- antiperovskite SnSr₃O (Pm3̄m), v_Sn, in the growth that favours it most: r²SCAN+rVV10 with HSE06 band edges (remark: further charges may be stable) formation energy with Fermi level at valence band top (charge +3) 1.87 eV, formation energy with Fermi level at valence band top (charge +2) 1.21 eV, formation energy with Fermi level at valence band top (charge +1) 1.36 eV, formation energy with Fermi level at valence band top (charge 0) 1.52 eV
- NASICON NaSn₂P₃O₁₂ (R3̄c), Cr_Sn, in the growth that favours it most: r²SCAN with HSE06 band edges formation energy with Fermi level at valence band top (charge 0) 0.86 eV, formation energy with Fermi level at valence band top (charge -1) 3.00 eV
- orthorhombic InAsSe₃ (Cmc2₁), Fe_As, in the growth that favours it most: r²SCAN+rVV10 with HSE06 band edges formation energy with Fermi level at valence band top (charge +2) 0.80 eV, formation energy with Fermi level at valence band top (charge +1) 0.64 eV, formation energy with Fermi level at valence band top (charge 0) 0.62 eV, formation energy with Fermi level at valence band top (charge -1) 1.12 eV, formation energy with Fermi level at valence band top (charge -2) 2.57 eV
- orthorhombic As₂SO₆ (P2₁2₁2), Cuᵢ, in the growth that favours it most: r²SCAN+rVV10 with HSE06 band edges formation energy with Fermi level at valence band top (charge +3) -1.54 eV, formation energy with Fermi level at valence band top (charge +2) -2.14 eV, formation energy with Fermi level at valence band top (charge +1) -0.84 eV, formation energy with Fermi level at valence band top (charge 0) 2.37 eV, formation energy with Fermi level at valence band top (charge -1) 5.85 eV
- alpha-MoO₃, Moᵢ, in equilibrium with the phases into which the crystal would decompose: r²SCAN+rVV10 with HSE06 band edges (remark: further charges may be stable) formation energy with Fermi level at valence band top (charge +6) -6.64 eV, formation energy with Fermi level at valence band top (charge +5) -5.43 eV, formation energy with Fermi level at valence band top (charge +4) -3.82 eV, formation energy with Fermi level at valence band top (charge +3) -2.02 eV, formation energy with Fermi level at valence band top (charge +2) 0.12 eV, formation energy with Fermi level at valence band top (charge +1) 2.15 eV
- hexagonal ThRb₂F₆ (P6̄2m), Pr_Th, in the growth that favours it most: r²SCAN with HSE06 band edges (remark: further charges may be stable) formation energy with Fermi level at valence band top (charge +1) 0.97 eV, formation energy with Fermi level at valence band top (charge 0) 0.10 eV, formation energy with Fermi level at valence band top (charge -1) 2.81 eV
- MgCd3Te4 (I-42m), Mg on Cd's site, site 2b at 0 0 0.5, in the growth that favours it most: r²SCAN+rVV10 with HSE06 band edges formation energy with Fermi level at valence band top (charge 0) -0.01 eV
- Cu2MgTiS4 (I-42m), Mg vacancy, in the growth that favours it most: r²SCAN with HSE06 band edges (remark: further charges may be stable) formation energy with Fermi level at valence band top (charge 0) 1.97 eV, formation energy with Fermi level at valence band top (charge -1) 2.35 eV, formation energy with Fermi level at valence band top (charge -2) 2.71 eV
- orthorhombic Y₂SrS₄ (Cmcm), La_Sr, in the growth that favours it most: r²SCAN+rVV10 with HSE06 band edges (remark: Its formation energy is below zero at every Fermi level, so either the crystal takes up this defect in bulk, or a competing phase that would limit it isn't listed) formation energy with Fermi level at valence band top (charge +1) -2.47 eV, formation energy with Fermi level at valence band top (charge 0) -0.25 eV
- tetragonal MgBa₂Si₂O₇, Mg_Ba, in the growth that favours it most: r²SCAN with HSE06 band edges formation energy with Fermi level at valence band top (charge -1) 7.66 eV, formation energy with Fermi level at valence band top (charge -2) 14.24 eV
- SiS2-type BeI₂, Al_Be, in equilibrium with the phases into which the crystal would decompose: r²SCAN+rVV10 with HSE06 band edges formation energy with Fermi level at valence band top (charge +1) -1.35 eV, formation energy with Fermi level at valence band top (charge 0) 1.58 eV, formation energy with Fermi level at valence band top (charge -1) 4.72 eV
- monoclinic Ga₄SiO₈ (C2/m), Siᵢ, in the growth that favours it most: r²SCAN with HSE06 band edges formation energy with Fermi level at valence band top (charge +1) 1.80 eV, formation energy with Fermi level at valence band top (charge 0) 5.38 eV, formation energy with Fermi level at valence band top (charge -1) 9.97 eV
- Th2S5 (Pbcn), P on S's site, site 8d at 0.1 0.4 0.15, in the growth that favours it most: r²SCAN with HSE06 band edges formation energy with Fermi level at valence band top (charge +3) 1.01 eV, formation energy with Fermi level at valence band top (charge +2) 1.58 eV, formation energy with Fermi level at valence band top (charge 0) 2.44 eV, formation energy with Fermi level at valence band top (charge -1) 2.97 eV
- cubic BiPdDy (F4̄3m), C_Bi, in the growth that favours it most: r²SCAN with HSE06 band edges formation energy with Fermi level at valence band top (charge 0) 4.43 eV, formation energy with Fermi level at valence band top (charge -1) 4.44 eV
- monoclinic Ca₅SrO₆ (C2/m), La_Ca, site 4h at 0 0.17 0.5, in the growth that favours it most: r²SCAN with HSE06 band edges formation energy with Fermi level at valence band top (charge +1) -3.78 eV, formation energy with Fermi level at valence band top (charge 0) 1.38 eV
- rhombohedral ordered Cd₀.₈Zn₀.₂S (R3m), Cr_Zn, in the growth that favours it most: r²SCAN with HSE06 band edges (remark: further charges may be stable) formation energy with Fermi level at valence band top (charge +2) -0.44 eV, formation energy with Fermi level at valence band top (charge +1) -0.31 eV, formation energy with Fermi level at valence band top (charge 0) 0.63 eV, formation energy with Fermi level at valence band top (charge -1) 3.18 eV
- tetragonal Sc₂Pr₂BaO₇ (P4₂/mnm), Mg_Sc, in the growth that favours it most: r²SCAN with HSE06 band edges formation energy with Fermi level at valence band top (charge +1) 1.36 eV, formation energy with Fermi level at valence band top (charge 0) 1.15 eV, formation energy with Fermi level at valence band top (charge -1) 2.00 eV
- cubic TaAg₃S₄ (P4̄3m), Ti_Ta, in the growth that favours it most: r²SCAN+rVV10 with HSE06 band edges (remark: further charges may be stable) formation energy with Fermi level at valence band top (charge 0) 1.13 eV, formation energy with Fermi level at valence band top (charge -1) 1.53 eV
- AuAlSe2 (Ibam), Mg on Al's site, in the growth that favours it most: r²SCAN+rVV10 with HSE06 band edges formation energy with Fermi level at valence band top (charge 0) 0.82 eV, formation energy with Fermi level at valence band top (charge -1) 0.89 eV
- monoclinic Ti₂Sr₅N₆ (C2/c), v_N, site 8f at 0.06 0.48 0.38, in the growth that favours it most: r²SCAN with HSE06 band edges formation energy with Fermi level at valence band top (charge +3) -1.27 eV, formation energy with Fermi level at valence band top (charge +2) -1.44 eV, formation energy with Fermi level at valence band top (charge +1) -0.25 eV, formation energy with Fermi level at valence band top (charge 0) 2.15 eV
- MgSn(BO3)2 (R-3), interstitial O, in the growth that favours it most: r²SCAN with HSE06 band edges (remark: further charges may be stable) formation energy with Fermi level at valence band top (charge +2) 2.73 eV, formation energy with Fermi level at valence band top (charge +1) 2.88 eV, formation energy with Fermi level at valence band top (charge 0) 3.90 eV, formation energy with Fermi level at valence band top (charge -1) 7.60 eV, formation energy with Fermi level at valence band top (charge -2) 11.16 eV
- orthorhombic BeZnTe₂ (Pmn2₁), Mn_Zn, in the growth that favours it most: r²SCAN+rVV10 with HSE06 band edges formation energy with Fermi level at valence band top (charge -1) 2.47 eV, formation energy with Fermi level at valence band top (charge -2) 5.70 eV
- trigonal AlGaAg₂O₄ (P3̄m1), Si_Al, in equilibrium with the phases into which the crystal would decompose: r²SCAN with HSE06 band edges (remark: further charges may be stable) formation energy with Fermi level at valence band top (charge 0) 2.47 eV
- wurtz-kesterite ZnCu₂SiS₄, N_S, site 2a at 0.16 0.17 0.5, in the growth that favours it most: r²SCAN with HSE06 band edges (remark: further charges may be stable) formation energy with Fermi level at valence band top (charge 0) 2.49 eV, formation energy with Fermi level at valence band top (charge -1) 3.21 eV
- orthorhombic MgSiN₂ (Pna2₁), Nᵢ, in the growth that favours it most: r²SCAN with HSE06 band edges (remark: further charges may be stable) formation energy with Fermi level at valence band top (charge +2) 3.12 eV, formation energy with Fermi level at valence band top (charge +1) 4.03 eV, formation energy with Fermi level at valence band top (charge 0) 5.60 eV, formation energy with Fermi level at valence band top (charge -1) 8.11 eV, formation energy with Fermi level at valence band top (charge -2) 13.94 eV, formation energy with Fermi level at valence band top (charge -3) 18.39 eV
- orthorhombic Pd₃Ta₂Se₈ (Pbam), As_Se, site 4g at 0.03 0.84 0, in the growth that favours it most: r²SCAN with HSE06 band edges formation energy with Fermi level at valence band top (charge +1) 1.52 eV, formation energy with Fermi level at valence band top (charge 0) 1.25 eV, formation energy with Fermi level at valence band top (charge -1) 1.74 eV
- hexagonal Sr₃Ba₃Sb₂N₂ (P6₃/mmc), C_Sb, site 2a at 0 0 0, in the growth that favours it most: r²SCAN+rVV10 with HSE06 band edges formation energy with Fermi level at valence band top (charge +1) 3.06 eV, formation energy with Fermi level at valence band top (charge 0) 3.49 eV, formation energy with Fermi level at valence band top (charge -1) 4.33 eV
- trigonal HoLi₃Sb₂ (P3̄m1), C_Sb, in the growth that favours it most: r²SCAN with HSE06 band edges formation energy with Fermi level at valence band top (charge 0) 1.77 eV, formation energy with Fermi level at valence band top (charge -1) 1.77 eV
- orthorhombic Be₂PN₃ (Cmc2₁), v_Be, in the growth that favours it most: r²SCAN with HSE06 band edges formation energy with Fermi level at valence band top (charge +2) 4.31 eV, formation energy with Fermi level at valence band top (charge -1) 6.67 eV, formation energy with Fermi level at valence band top (charge -2) 9.23 eV
- monoclinic TaLaBa₂O₆ (P2₁/c), F_O, site 4e at 0.2 0.0 0.27, in the growth that favours it most: r²SCAN with HSE06 band edges (remark: further charges may be stable) formation energy with Fermi level at valence band top (charge +1) -3.40 eV, formation energy with Fermi level at valence band top (charge 0) 1.43 eV
- Sr3Ga2P4 (C2/c), La on Sr's site, site 4e at 0 0.1 0.25, in the growth that favours it most: r²SCAN with HSE06 band edges formation energy with Fermi level at valence band top (charge +1) -0.33 eV
- Ca4MgSi2N6 (Fddd), La on Ca's site, site 16g at 0.12 0.12 0.47, in the growth that favours it most: r²SCAN with HSE06 band edges (remark: further charges may be stable) formation energy with Fermi level at valence band top (charge +1) -1.84 eV, formation energy with Fermi level at valence band top (charge -1) 5.06 eV, formation energy with Fermi level at valence band top (charge -2) 8.77 eV